Q: What does r2SCAN+rVV10 give for orthorhombic LaSeBr (Pbca, orthorhombic)?
A: The cell volume is 754.3 Å³ and the number of atoms in the cell is 24.

Q: What does r2SCAN give for LaScS2 (R-3m)?
A: The cell volume (hexagonal axes) is 255.9 Å³ and the number of formula units Z is 3.

Q: What does r2SCAN give for CdIr2Se4 (C2/m)?
A: The cell volume (Z = 2) is 304.5 Å³.

Task: estimate the r2SCAN+rVV10 result for trigonal Sn$_2$Sb$_2$Te$_5$ (P$\bar{3}$m1, trigonal).
Answer: cell volume (Z = 1) 291.6 Å³ and volume per atom 32.40 Å³

Task: estimate the r2SCAN result for trigonal LiScTe$_2$ (P$\bar{3}$m1, trigonal).
Answer: cell volume (4 atoms) 104.1 Å³

Q: What does PBEsol give for cubic W$_3$Rh (Pm$\bar{3}$n, cubic)?
A: The cell volume is 121.9 Å³ and the number of atoms in the cell is 8.

Q: What does LDA give for RbScTe2 (R-3m)?
A: The cell volume (hexagonal axes) is 381.5 Å³ and the number of formula units Z is 3.

Q: What does r2SCAN+rVV10 give for tetragonal ZrMnP$_2$S (I4/mmm, tetragonal)?
A: The cell volume is 343.4 Å³ and the number of formula units Z is 4.

Q: What does r2SCAN give for PdS (P63/mmc)?
A: The cell volume (4 atoms) is 65.01 Å³.

Task: estimate the PBE result for MoCrNi2 (P4/mmm) (remark: doubtful).
Answer: cell volume 48.89 Å³ and number of formula units Z 1

Q: What does r2SCAN+rVV10 give for orthorhombic Co$_2$GeSe (Pmn2$_1$, orthorhombic)?
A: The cell volume is 108.6 Å³ and the number of formula units Z is 2.

Q: What does r2SCAN+rVV10 give for monoclinic PdRuIr$_2$Te$_8$ (P2$_1$/m, monoclinic)?
A: The cell volume (24 atoms) is 579.1 Å³.

Task: estimate the PET-OMat-S (machine-learned potential) result for NaAsSe2 (R-3m).
Answer: cell volume (hexagonal axes) 284.4 Å³, number of formula units Z 3 and volume per atom 23.70 Å³

Q: What does r2SCAN+rVV10 give for W4Al3B4 (P42/nmc)?
A: The cell volume is 247.9 Å³ and the number of atoms in the cell is 22.

Task: estimate the r2SCAN result for triclinic Y$_{12}$SnSi$_4$S$_{28}$ (P1, triclinic).
Answer: cell volume 962.6 Å³ and number of atoms in the cell 45

Q: What does HSE06 give for monoclinic Cs$_{23}$AlTh$_{12}$Se$_{36}$ (Cm, monoclinic)?
A: The cell volume (Z = 2) is 5525 Å³.

Q: What does PBEsol give for orthorhombic ScNi$_4$Ga (Cmmm, orthorhombic)?
A: The cell volume (12 atoms) is 154.4 Å³ and the volume per atom is 12.87 Å³.

Task: estimate the PET-OMat-S (machine-learned potential) result for monoclinic Cs$_4$NiO$_4$ (C2/m, monoclinic).
Answer: cell volume 467.5 Å³, number of formula units Z 2 and volume per atom 25.97 Å³

Task: estimate the PET-OMat-S (machine-learned potential) result for orthorhombic RuCo$_3$Ni$_2$ (Amm2, orthorhombic).
Answer: cell volume (12 atoms) 136.1 Å³

Task: estimate the r2SCAN+D3(BJ)-ATM result for monoclinic Cd$_2$OS (Cm, monoclinic).
Answer: cell volume 317.7 Å³ and number of atoms in the cell 16

Q: What does EAM (force field) give for CuZr (Cm) (remark: doubtful: it relaxed to a cell whose proportions differ from the given one's by over 8%)?
A: The cell volume (16 atoms) is 290.9 Å³ and the volume per atom is 18.18 Å³.

Task: estimate the SevenNet-l3i5 (machine-learned potential) result for monoclinic Mg$_2$Si$_2$PSb$_2$As (C2, monoclinic).
Answer: cell volume (16 atoms) 421.8 Å³ and volume per atom 26.37 Å³

Task: estimate the r2SCAN result for rhombohedral Ti$_3$Mo$_3$Al$_2$ (R32, rhombohedral).
Answer: cell volume (hexagonal axes) 376.7 Å³ and number of atoms in the cell 24

Q: What does r2SCAN+U give for orthorhombic FePtO$_4$ (Cmmm, orthorhombic)?
A: The cell volume is 128.6 Å³ and the number of atoms in the cell is 12.